Simulation summary

orthorhombic HfTiV2Ge2 in Cmcm was studied in r²SCAN, where its cell volume equals 378.0 Å³ and its number of atoms in the cell equals 24.

TiMo in Cmmm was studied in PET-OMAD-S (machine-learned potential), where its cell volume equals 61.48 Å³ and its number of atoms in the cell equals 4.

Within LDA, Ba2NiLi in R3m is found to have a cell volume (hexagonal axes, Z = 3) of 380.0 Å³.

rhombohedral Ag6AsPS6 in R3 was studied in PBEsol+D3(BJ) (remark: doubtful: it relaxed to a cell whose proportions differ from the given one's by over 8%), where its cell volume (hexagonal axes, 42 atoms) equals 766.0 Å³ and its volume per atom equals 18.24 Å³.

tetragonal W2MoGe2Si4 in I4mm was studied in r²SCAN, where its cell volume equals 250.9 Å³, its number of atoms in the cell equals 18 and its volume per atom equals 13.94 Å³.

orthorhombic GaAlAsSb in Pmm2 was studied in PBEsol, where its cell volume equals 103.2 Å³, its number of atoms in the cell equals 4 and its volume per atom equals 25.79 Å³.

trigonal Al6AsP2Sb3 in P31m was studied in PBEsol, where its cell volume (12 atoms) equals 300.5 Å³.

monoclinic CdTe in Cm was studied in HSE06, where its cell volume (12 atoms) equals 424.3 Å³.

Within PBE, tetragonal InSe in I4/mcm is found to have a cell volume (16 atoms) of 466.3 Å³.

Ag2CuAsS4 in I-4 was studied in r²SCAN, where its cell volume (Z = 2) equals 335.6 Å³.

Within r2SCAN+rVV10, tetragonal Ta9W4Os3S2 in P4mm is found to have a cell volume of 297.4 Å³ and a number of atoms in the cell of 18.

Ga5As2Sb3 in R3m was studied in PET-OMAD-S (machine-learned potential), where its cell volume (hexagonal axes) equals 784.8 Å³ and its number of formula units Z equals 3.

tetragonal Ca3BeN2O in P4/mmm was studied in MACE-MPA-0 (machine-learned potential), where its cell volume equals 101.9 Å³ and its number of atoms in the cell equals 7.

rhombohedral ZrTiPt2Si2 in R3m was studied in SevenNet-0+D3(BJ) (machine-learned potential), where its cell volume (hexagonal axes) equals 318.2 Å³ and its number of atoms in the cell equals 18.

orthorhombic Cs2HgSe2 in Pbam was studied in MS2, where its cell volume equals 416.6 Å³ and its number of atoms in the cell equals 10.

Sn4SbTe3 in R-3m was studied in optB86b-vdW, where its cell volume (hexagonal axes) equals 746.4 Å³, its number of atoms in the cell equals 24 and its volume per atom equals 31.10 Å³.

Within r2SCAN+rVV10, monoclinic La4BiSbSe2 in P2/m is found to have a cell volume (8 atoms) of 254.0 Å³.

tetragonal BaCr2As2 in I4/mmm was studied in r²SCAN, where its cell volume (10 atoms) equals 226.1 Å³ and its volume per atom equals 22.61 Å³.

Within r2SCAN+D3(BJ)-ATM, tetragonal ZrAgGa in I4mm is found to have a cell volume of 107.5 Å³ and a number of formula units Z of 2.

Within PBEsol, SbAlO3 in R3m is found to have a cell volume (hexagonal axes, Z = 3) of 168.9 Å³ and a volume per atom of 11.26 Å³.

Within PBE+D3(BJ), AsGaSe2Te in R3m is found to have a cell volume (hexagonal axes) of 349.1 Å³ and a number of formula units Z of 3.

Within PBE, rutile WO2 in P42/mnm is found to have a cell volume of 67.41 Å³ and a number of atoms in the cell of 6.

monoclinic CaCu2Sn2 in C2/m was studied in SevenNet-0 (machine-learned potential), where its cell volume equals 216.4 Å³ and its number of atoms in the cell equals 10.

Within LDA, orthorhombic In5N2P2As in Imm2 is found to have a cell volume of 419.1 Å³, a number of formula units Z of 2 and a volume per atom of 20.96 Å³.

Within r²SCAN, tetragonal K2YCuSb2 in P-4m2 is found to have a cell volume (6 atoms) of 191.8 Å³ and a volume per atom of 31.96 Å³.

hexagonal Ti2Ga in P63/mmc was studied in vdW-DF-C09, where its cell volume (Z = 2) equals 94.53 Å³.

rhombohedral Ba4ZrO6 in R-3c was studied in rigid-ion Morse (force field), where its cell volume (hexagonal axes) equals 1233 Å³ and its number of atoms in the cell equals 66.

monoclinic BAl3As4 in Pm was studied in MACE-MPA-0+D3(BJ) (machine-learned potential), where its cell volume equals 164.0 Å³ and its number of formula units Z equals 1.

Within PET-OMat-S (machine-learned potential), hexagonal CeMn3B2 in P6/mmm is found to have a cell volume of 71.05 Å³, a number of formula units Z of 1 and a volume per atom of 11.84 Å³.

Within r²SCAN, orthorhombic Y2HfN3 in Immm is found to have a cell volume of 160.9 Å³ and a number of formula units Z of 2.

Within r2SCAN+rVV10, orthorhombic Cu2HgSnTe2Se2 in Fmm2 is found to have a cell volume of 863.4 Å³ and a number of formula units Z of 4.

Nb3Te2Se4 in P3m1 was studied in r2SCAN+rVV10, where its cell volume (Z = 1) equals 223.9 Å³ and its volume per atom equals 24.88 Å³.